According to r2SCAN, Fe3ErN4 (space group P2_1) (remark: 4f moments left out) has a maximum local magnetic moment of 3.30 Bohr magnetons and a net magnetization of 0.00 T.
At the r2SCAN level, LiRuO3 (space group C2/c) shows a maximum local magnetic moment of 1.44 Bohr magnetons, a net magnetization of 0.00 T and a FM stabilisation energy against the most favourable competing order of -132 meV per magnetic atom.
At the r2SCAN level, V<sub>4</sub>Fe<sub>3</sub>Si (space group Fmm2) shows a maximum local magnetic moment of 1.37 Bohr magnetons, a net magnetization of 0.06 T and a spin polarization ratio at the Fermi energy (absolute value) of 15 %.
According to r2SCAN, V<sub>3</sub>GeC<sub>2</sub> (space group P6<sub>3</sub>/mmc) has a maximum local magnetic moment of 0.40 Bohr magnetons, a net magnetization of 0.00 T, a spin polarization ratio at the Fermi energy (absolute value) of 0.00 % and a FM stabilisation energy against the most favourable competing order of -5 meV per magnetic atom.